- Ba2SrMg2Bi4 (space group C2/m): DFT-PBEsol arithmetic mean of the Voigt and Reuss shear moduli 16.91 GPa, Hill-averaged Young's modulus 42.76 GPa, Poisson's ratio (Voigt–Reuss–Hill average) 0.265, aggregate compressional wave velocity V$_P$ 2.810 km/s, aggregate shear-wave velocity V$_S$ 1.590 km/s, elastic-constant Debye temperature T$_D$ 161.9 K
- In3P2As (space group C2/m): PET-OMAD-S (machine-learned potential) arithmetic mean of the Voigt and Reuss shear moduli 24.66 GPa, Hill-averaged Young's modulus 64.25 GPa, Poisson's ratio (Voigt–Reuss–Hill average) 0.303, empirical-model Hv 3.723 GPa, aggregate compressional wave velocity V$_P$ 4.165 km/s, aggregate shear-wave velocity V$_S$ 2.215 km/s